According to DFT-HSE06, Sr2Cu2InSi in P4mm, No. 99 has a conventional cell volume (6 atoms) of 146.7 Å³.